Simulation summary

| Formula | Symmetry | Theory | Result |
|---|---|---|---|
| zinc-blende ZnTe | - | hybrid DFT (HSE06) | conventional cell volume (Z = 4) 232.1 Å³ |
| CSiO4 | F-43m | MACE-MPA-0+D3(BJ) (machine-learned potential) | conventional cell volume 321.3 Å³; number of formula units Z 4 |
| CrPt4Ag3 | I4/mmm | MACE-MPA-0 (machine-learned potential) | conventional cell volume (16 atoms) 257.4 Å³ |
| TlBa2LaHf4O12 | Pm | DFT (r2SCAN) | conventional cell volume (Z = 1) 285.0 Å³; volume per atom 14.25 Å³ |
| GaVC2 | P63mc | DFT (PBE) | conventional cell volume (8 atoms) 100.1 Å³; volume per atom 12.52 Å³ |
| BaLaNbO5 | P1 | DFT (r2SCAN) | conventional cell volume (56 atoms) 855.1 Å³ |
| Zn2CdSe2Te | Cmc21 | r2SCAN+D4 | conventional cell volume 626.8 Å³; number of formula units Z 4; volume per atom 26.12 Å³ |
| BeCd3Se4 | P-43m | DFT (r2SCAN) | conventional cell volume 203.5 Å³; number of atoms in the cell 8 |
| In3TeBr7 | Cm | r2SCAN+rVV10 | conventional cell volume 689.3 Å³; number of formula units Z 2 |
| MgZnGa | C2/m | DFT (PBEsol) | conventional cell volume 208.4 Å³; number of formula units Z 4 |
| Gd2Ni8GaGe | Immm | PET-OMat-S (machine-learned potential) | conventional cell volume 341.4 Å³; number of atoms in the cell 24; volume per atom 14.22 Å³ |
| Ti4Mg3 | I4/mmm | GAM | conventional cell volume (14 atoms) 266.4 Å³; volume per atom 19.03 Å³ |